Simulation summary

formula & space group & case & functional & result \\
\hline
triclinic CuF6Ti & P-1 & temperature: 300 K & r2SCAN & lattice thermal conductivity (a) 2.9 W/(m K); lattice thermal conductivity (b) 2.3 W/(m K); lattice thermal conductivity (c) 3.8 W/(m K) \\
Ta3Be2 & P4/mbm & - & r2SCAN & elastic constant (C11) 340 GPa; elastic constant (C12) 88.7 GPa; elastic constant (C13) 150 GPa; elastic constant (C33) 298 GPa; elastic constant (C44) 134 GPa; elastic constant (C66) 128 GPa \\
NaBaB9O15 & R3c & - & r2SCAN & bulk over shear modulus 2.19; longitudinal sound speed 5.48 km/s; transverse sound speed 2.92 km/s; mean sound speed 3.26 km/s; Debye temperature 425 K; minimum lattice thermal conductivity 1.2 W/(m K) \\
Ti3MoPt & Cmcm & - & r2SCAN & interband ε2 (3 eV) 22; interband ε2 (5 eV) 9.1 \\